When Si_B–C_B in BN (F-43m) is calculated with HSE06, the net spin moment (charge +2) is 0 μB and the net spin moment (charge 0) is 0 μB.

When V_Zn–V_Zn in cubic SeZn is calculated with HSE06 (remark: v_Zn–v_Zn can rearrange into a lower defect), the net spin moment (charge -2) is 0 μB, the net spin moment (charge -3) is 1 μB and the net spin moment (charge -4) is 0 μB.

We ran HSE06 on H_i–N_O in anatase (O2Ti) (remark: N_O–H_i(+6) may not be converged) and found that its net spin moment (charge +6) is 0 μB.

We ran HSE06 on O_i–B_Si in 4H-CSi (P6_3mc) (remark: B_Si–O_i(+1) can rearrange into a lower defect; B_Si–O_i can rearrange into a lower defect) and found that its net spin moment (charge +1) is 0 μB.

When V_C–O_C in C (Fd-3m) is calculated with HSE06, the net spin moment (charge +2) is 0 μB, the net spin moment (charge +1) is 1 μB and the net spin moment (charge 0) is 2 μB.

We ran HSE06 on Sr_Hf–Sn_Hf in baddeleyite-type HfO2 (remark: the host may rearrange around Sn_Hf–Sr_Hf(0)) and found that its net spin moment (charge 0) is 0 μB.

We ran HSE06 on Ca_Ga–Ca_Ga in wurtzite GaN (P6_3mc) and found that its net spin moment (charge -1) is 1 μB and its net spin moment (charge -2) is 0 μB.

When B on Al's site next to B on Al's site in wurtzite AlN (P63mc) is calculated with HSE06 (remark: some electrons of B_Al–B_Al(-2) may be the host's own), the net spin moment (charge -2) is 0 μB.

When N_O in rutile GeO2 is calculated with HSE06 (remark: N_O(+5) can rearrange into a lower defect; N_O(+5) may not be converged; the host may rearrange around N_O(+5)), the net spin moment (charge +5) is 0 μB.

When a vacancy of Ca next to a vacancy of Ca in CaF2 (Fm-3m) is calculated with HSE06 (remark: v_Ca–v_Ca(-3) may not be converged), the net spin moment (charge -3) is 1 μB.

We ran HSE06 on Te_As–C_As in zinc-blende AsGa (F-43m) and found that its net spin moment (charge 0) is 0 μB.

We ran HSE06 on Mg on Cu's site next to Zn on Cu's site in Cu2O (Pn-3m) (remark: the host may rearrange around Mg_Cu–Zn_Cu(+1)) and found that its net spin moment (charge +1) is 1 μB.

We ran HSE06 on Si_Zr–Mg_Zr in baddeleyite (O2Zr) and found that its net spin moment (charge -2) is 0 μB.

When Ta_Hf–La_Zr in HfO4Zr (Pc) (compositionally ordered alloy) is calculated with HSE06 (remark: the host may rearrange around La_Zr–Ta_Hf(+2)), the net spin moment (charge +2) is 2 μB.

We ran HSE06 on Sn_Si–Se_Si in c-Si and found that its net spin moment (charge +2) is 0 μB, its net spin moment (charge +1) is 1 μB and its net spin moment (charge 0) is 0 μB.

When N on Se's site next to interstitial H in 2H-WSe2 (P63/mmc) is calculated with HSE06, the net spin moment (charge 0) is 0 μB.

We ran HSE06 on V_Si–B_Si in zinc-blende GeSi (compositionally ordered alloy) (remark: B_Si–v_Si(+1) can rearrange into a lower defect; B_Si–v_Si can rearrange into a lower defect) and found that its net spin moment (charge +1) is 0 μB.

We ran HSE06 on Se_S–Cl_S in 2H-MoS2 and found that its net spin moment (charge +1) is 0 μB.

We ran HSE06 on Al_Sn–Al_Sn in rutile O2Sn and found that its net spin moment (charge +1) is 3 μB, its net spin moment (charge 0) is 2 μB, its net spin moment (charge -1) is 1 μB and its net spin moment (charge -2) is 0 μB.

We ran HSE06 on C_N–Al_Si in N2OSi2 (Cmc2_1) (remark: the host may rearrange around Al_Si–C_N(+2)) and found that its net spin moment (charge +2) is 0 μB.

When V_O–V_In in bixbyite In2O3 is calculated with HSE06 (remark: the host may rearrange around v_In–v_O(+2)), the net spin moment (charge +2) is 1 μB.

When Si_Ge–Al_Ge in Ge-I is calculated with HSE06, the net spin moment (charge -1) is 0 μB.

We ran HSE06 on F_i–C_O in α-quartz O2Si (P3_221) (remark: C_O–F_i(+3) can rearrange into a lower defect; C_O–F_i(+3) may not be converged; C_O–F_i can rearrange into a lower defect; the host may rearrange around C_O–F_i(+3)) and found that its net spin moment (charge +3) is 0 μB.

We ran HSE06 on Hf on Y's site in cubic Y2O3 (Ia-3) and found that its net spin moment (charge +1) is 0 μB, its net spin moment (charge 0) is 1 μB and its net spin moment (charge -1) is 0 μB.